First-principles data

UCuAs2 (P4/nmm); PBEsol+SOC; DOS near E<sub>F</sub> (about ±0.2 eV) 1.502 states/eV per atom; maximum spin magnetic moment on a single atom 1.563 μ_B; magnitude of the largest atomic orbital magnetic moment 2.080 μ_B
AuLaSrGe (F-43m), (110) slab, thickness t = 7.9 Å; HSE06; DOS near E<sub>F</sub> (about ±0.2 eV) 0.164 states/eV per atom
VTaGe (P4/nmm); optB88-vdW; DOS near E<sub>F</sub> (about ±0.2 eV) 0.600 states/eV per atom
Cu<sub>3</sub>Pd<sub>2</sub>Y<sub>2</sub> (C2/m), (110) slab, thickness t = 7.7 Å; TM; DOS near E<sub>F</sub> (about ±0.2 eV) 0.588 states/eV per atom